Simulation summary

r2SCAN+rVV10 predicts that HgAu2SiTe4 (I222) has a ρ_calc of 7.94 g/cm3 and an E_coh per atom of 2.96 eV atom⁻¹.
r²SCAN predicts that Cl1 F2 La1 (Cmcm) has an E_form of -3.92 eV atom⁻¹.
PBEsol gives the scandium yttrium aluminum nitride ScYAl2N4 (R3m) (remark: doubtful: the gap is so narrow that the bands may be inverted) an effective mass of electrons of 0.30 m0.
PET-OMAD-S (machine-learned potential) predicts that B1 KI (at 1 GPa) has a Voigt–Reuss–Hill shear modulus of 6.30 GPa, a modulus of elasticity (Hill average) of 16.88 GPa, an elastic constant C11 of 41.19 GPa, an elastic constant C12 of 5.75 GPa, an elastic constant C44 of 2.60 GPa and a ν_VRH of 0.340. Experiment gives KI (Fm-3m) at ambient pressure a C44 of 3.7 GPa (295 K). Experiment gives KI (NaCl structure, Fm-3m) at ambient pressure a Young's modulus of 15.34 GPa (polycrystal, 298 K, Voigt-Reuss-Hill average of single-crystal constants, from single-crystal elastic constants). Experiment gives KI (NaCl type, Fm-3m) at ambient pressure a C12 of 4.5 GPa (single crystal, 298 K). Experiment gives KI (rock salt, Fm-3m) at ambient pressure a shear modulus of 5.97 GPa (single crystal, 295 K, Hill average of single-crystal constants, ultrasonic pulse), a C11 of 26.68 GPa (single crystal) and a Poisson's ratio of 0.283 (single crystal, 300 K, Hill average of single-crystal constants, ultrasonic pulse).